Calculated properties

Formula	Space group	Case	Method	Remark	Result
triclinic C<sub>10</sub>H<sub>16</sub>Br<sub>2</sub>N<sub>2</sub>Ni	P-1	-	r2SCAN+rVV10 shifted to the HSE06 gap	-	refractive index at long wavelengths 1.71; electronic permittivity 2.93; refractive index at 589 nm 1.74; birefringence at long wavelengths 0.105; birefringence at 589 nm 0.112; Abbe number 33
monoclinic Bi<sub>4</sub>PtPd	P2<sub>1</sub>/c	-	r2SCAN+rVV10	-	plasma frequency 3.47 eV; rms Fermi velocity 6.14 ×10⁵ m/s; resistivity times mean free path 26.7 ×10⁻¹⁶ Ω m²; lowest plasma frequency 3.41 eV; highest plasma frequency 3.52 eV; resistivity times mean free path along best axis 25.9 ×10⁻¹⁶ Ω m²
monoclinic CdMg<sub>2</sub>Se<sub>3</sub>	Cc	indium substituting for cadmium (InCd), in the growth that favours it most	r2SCAN+rVV10 with HSE06 band edges	further charges may be stable	formation energy with Fermi level in mid gap -0.18 eV
orthorhombic Au<sub>5</sub>Cs<sub>7</sub>O<sub>2</sub>	Immm	mobile holes (h⁺)	r2SCAN + spin-orbit coupling	The undoped crystal's own electrons and holes change the coefficient by 10 μV/K or more up to 10¹⁹ per cm³ at 900 K, and the second set's often at heavier doping and lower temperature too. Those values, of which some even have their sign reversed, hang on the gap, and on giving electrons and holes the same relaxation time. r2SCAN usually makes a gap too narrow. HSE06 gives these bands a gap of 1.71 eV	Seebeck coefficient at 300 K (doping 1e+18 per cm³) 630 μV/K; Seebeck coefficient at 300 K (doping 1e+19 per cm³) 431 μV/K; Seebeck coefficient at 300 K (doping 1e+20 per cm³) 233 μV/K; Seebeck coefficient at 300 K (doping 1e+21 per cm³) 38 μV/K
CsRb₂MoF₆	P2₁/c, monoclinic	-	r2SCAN+U	-	electron density of states mass 0.32 m_e; effective density of conduction states at 300 K 4.6e+18 per cm³; distance to the next conduction band of its spin 1.07 eV; distance to the conduction bottom of the other spin 0.15 eV; hole density of states mass 23 m_e; effective density of valence states at 300 K 2.7e+21 per cm³
triclinic Ag<sub>2</sub>VO<sub>6</sub>As	P-1	small hole polaron	r2SCAN meta-GGA	-	trapping energy 0.36 eV; level above valence band 0.84 eV; distortion energy 0.48 eV
cubic HgNaF<sub>3</sub>	P2<sub>1</sub>3	-	HSE06 hybrid DFT	-	calculated least direct gap 3.49 eV; calculated band gap with spin-orbit coupling 3.06 eV; calculated least direct gap with spin-orbit coupling 3.35 eV
tetragonal Sn<sub>4</sub>AuRh<sub>3</sub>Ba<sub>2</sub>	P-4m2	-	r2SCAN meta-GGA	-	field gradient Vzz (Ba) 2.02 ×10²¹ V/m²; field gradient's asymmetry (Ba) 0.48; quadrupole coupling size (Ba) 11.5 MHz; highest NQR line (Ba) 5.99 MHz
tetragonal WHfMgO<sub>6</sub>	P4<sub>2</sub>nm	at 600 K	r2SCAN meta-GGA	-	lattice thermal conductivity 3.1 W/(m K); isotopically pure lattice thermal conductivity 3.1 W/(m K); lattice thermal conductivity in 100 nm grains 2.5 W/(m K); lattice thermal diffusivity 0.93 mm²/s; isochoric heat capacity 3.30 MJ/(m³ K); heat capacity weighted anharmonic linewidth percent of frequency 6.0
non-crystalline Ga<sub>8</sub>S<sub>12</sub>Te<sub>80</sub>	-	-	r2SCAN with HSE06's shift	a learned potential made the glass	refractive index at 1550 nm 4.631
monoclinic Ga<sub>2</sub>TeS<sub>2</sub>	Cc	cobalt substituting for gallium (CoGa), site 4a at 0 0.07 0	r2SCAN+rVV10 with HSE06 band edges	-	unpaired electrons (charge -1) 3; unpaired electrons (charge -2) 2
tetragonal Ni<sub>2</sub>BaGe<sub>2</sub>O<sub>7</sub>	I4/mmm	-	HSE06 hybrid DFT	not the ground state	formation energy -1.76 eV/atom
Rb2AgCrI6	P-3m1	spins alternating (10-11) planes	r2SCAN meta-GGA	-	net magnetic moment 0.00 μB/atom
InP(110) (F-43m) with a NbP(101) (I4<sub>1</sub>md) overlayer	-	-	r2SCAN+rVV10	-	shortest distance across 2.50 Å; interface dipole 0.0169 eV
orthorhombic Ta<sub>3</sub>LaO<sub>9</sub>	Pnma	tantalum on the lanthanum site (TaLa)	HSE06 hybrid DFT	further charges may be stable	transition level above valence band (+2/+1) 3.27 eV; transition level below conduction band (+2/+1) 1.03 eV; transition level above valence band (+1/-1) 4.12 eV; transition level below conduction band (+1/-1) 0.17 eV; transition level above valence band (-1/-4) 4.16 eV; transition level below conduction band (-1/-4) 0.13 eV
orthorhombic Cu<sub>5</sub>CsS<sub>3</sub>	-	-	r2SCAN shifted to the HSE06 gap	-	calculated onset above band gap 0.51 eV; onset of direct absorption at 10 per μm 2.08 eV; direct absorption at 589 nm 10 per μm; efficiency of an ideal solar cell 0.5 μm thick by direct absorption 21.1 %
tetragonal Si<sub>3</sub>Ge<sub>2</sub>Sn	I-4m2	-	PET-MAD-S 1.6 (machine-learned potential)	-	volume 23.2 Å³/atom
MoSe<sub>2</sub>(0001) (P6<sub>3</sub>/mmc)/GaN(110) (F-43m) interface, fit 3	-	-	r2SCAN+rVV10 with HSE06 band edges	-	valence offset (film less substrate) 1.02 eV; conduction offset (film less substrate) -0.578 eV
rhombohedral Ru<sub>3</sub>Nb<sub>2</sub>Si<sub>2</sub>	R3m	-	r2SCAN meta-GGA	-	static dielectric constant 54.3
orthorhombic In<sub>2</sub>Ag<sub>3</sub>Ba	Cmcm	-	r2SCAN meta-GGA	-	permittivity at 633 nm (ε1) -6.3; permittivity at 633 nm (ε2) 14
monoclinic Y<sub>6</sub>Sb<sub>5</sub>Te	C2/m	-	r2SCAN+rVV10	-	mean interband ε2 from 800 to 2500 nm 3.0
cubic IrMnZrGe	F-43m	-	HSE06 hybrid DFT	-	Poisson's ratio (Hill average) 0.288; longitudinal speed of sound in a polycrystal 5.547 km/s; transverse speed of sound in a polycrystal 3.029 km/s; elastic Debye temperature 409.6 K
rhombohedral YNa<sub>2</sub>RbCl<sub>6</sub>	R3	-	r2SCAN meta-GGA	-	mean electron effective mass 5.38 m_e
La6WO12	R-3	W on La's site	r2SCAN with HSE06 band edges	-	unpaired electrons (charge +3) 0.00; unpaired electrons (charge +2) 1; unpaired electrons (charge 0) 1
Ti4W5	I4/mmm	-	DFT (PBEsol)	-	elastic constant C33 319.6 GPa; elastic constant C44 52.28 GPa; Poisson's ratio (Hill average) 0.365; longitudinal speed of sound in a polycrystal 4.711 km/s; transverse speed of sound in a polycrystal 2.174 km/s; elastic Debye temperature 290.6 K
orthorhombic NbCu<sub>3</sub>S<sub>2</sub>Te<sub>2</sub>	Cmm2	on the lattice of Cu3VS2Te2	DFT-LDA	-	calculated smallest direct gap 1.466 eV
monoclinic K<sub>2</sub>AgC<sub>2</sub>O<sub>6</sub>	C2/m	-	r2SCAN meta-GGA	-	distance to the next valence band of its spin 0.51 eV
MgS(100) (Fm-3m)/CuGaS<sub>2</sub>(110) (I-42d) interface	-	-	r2SCAN+rVV10 with HSE06 band edges	-	valence offset (film less substrate) -1.32 eV; conduction offset (film less substrate) 0.335 eV
Y4AgZnAl2	R-3m	-	r2SCAN meta-GGA	-	states at the Fermi level per eV per atom of its element (Y 4d) 1.16; states at the Fermi level per eV per atom of its element (Ag 4d) 0.14; states at the Fermi level per eV per atom of its element (Zn 3d) 0.013; states at the Fermi level per eV per atom of its element (Al 3p) 0.18
Ta(111)–single-layer ZrSe<sub>3</sub> interface	-	-	r2SCAN+rVV10	the sheet didn't stay whole	unrelaxed work of separation 5.79 J/m²; spacing 1.38 Å; work function of the contact 3.84 eV; change of vacuum level on adding the sheet 1.49 eV
hexagonal In<sub>3</sub>Fe<sub>2</sub>Zr<sub>3</sub>	P-62m	-	r2SCAN meta-GGA	-	field gradient Vzz (In) -9.89 ×10²¹ V/m²; field gradient's asymmetry (In) 0.68; quadrupole coupling size (In) 185 MHz; highest NQR line (In) 29.6 MHz
monoclinic BaP<sub>2</sub>	Pc	-	r2SCAN+rVV10	-	bulk over shear modulus 1.61; longitudinal sound speed 4.11 km/s; transverse sound speed 2.40 km/s; mean sound speed 2.66 km/s; Debye temperature 265 K; minimum lattice thermal conductivity 0.56 W/(m K)